At the r2SCAN meta-GGA level, MgCoSn3 (C2/m, No. 12) shows a Co 3d electron count per atom (filled states) of 8.1, a Co 3d-band center vs. EF (occupied states) of -1.36 eV, a Sn 5s electron count per atom (filled states) of 1.6, a Sn 5s-band center vs. EF (occupied states) of -7.06 eV, a Sn 5p electron count per atom (filled states) of 2.7 and a Sn 5p-band center vs. EF (occupied states) of -3.14 eV.
According to r2SCAN+rVV10, rhombohedral Ba3As2O8(01-12)/tetragonal CuGaS2(101) has a work of separation (WoS) of 0.802 J m⁻², a shortest interatomic distance across the interface of 1.87 Å and a potential step due to the interface dipole of -1.67 eV.
At the r2SCAN+rVV10 with HSE06 band edges level, a La(Sr) center in Sr2CaP2 (Ibam, No. 72) (optimal growth conditions for forming the defect) (remark: further charges may be stable) shows a defect formation energy of the +1 charge state for EF at the valence band edge of -0.44 eV, a defect formation energy of the -1 charge state for EF at the valence band edge of 3.22 eV and a defect formation energy of the -2 charge state for EF at the valence band edge of 5.37 eV.
According to r2SCAN meta-GGA, HfZr2InC (P4/mmm, No. 123) (remark: metallic, and in good metals electrons carry most of the heat) has a K/μ of 1.77, a longitudinal speed of sound of 5.40 km s⁻¹, a shear wave velocity of 3.07 km s⁻¹, a mean sound speed of 3.41 km s⁻¹, a θD of 382 K and a minimum phonon thermal conductivity of 0.91 W/(m·K).
At the HSE06+D3 level, Bi5SbS4Te5 (P3m1, No. 156) (under biaxial strain of +1% in the (0001) plane) shows a (0001) out-of-plane strain of -1.021 %.
According to r2SCAN+rVV10, RbLiPaSe3 (Cmcm, No. 63) has a conduction-band effective mass along a of 3.6 m_e, an electron effective mass along c of 12 m_e and an electron effective mass along b of 21 m_e.
At the DFT-LDA level, a neutral As interstitial in AsS (P212121) (32-atom cell) shows a total spin moment per cell of 0.987 Bohr magnetons and a largest local spin magnetic moment μ_spin of 0.185 Bohr magnetons.
At the r2SCAN meta-GGA level, Sc2TeSe (P-6m2, No. 187) (+4.5% axial strain in the [0001] direction) shows a DOS near EF (about ±0.2 eV) of 0.759 states/eV per atom, a mean Fermi velocity ⟨vF⟩ of 2.980 10⁵ m/s, a direction-averaged ωp of 2.970 eV, an intraband plasma energy for polarisation parallel to the basal plane of 2.853 eV, a Drude plasma energy ħω_p along the c axis of 3.192 eV and a directionally averaged resistivity–mean free path product of 19.96 10⁻¹⁶ Ω m².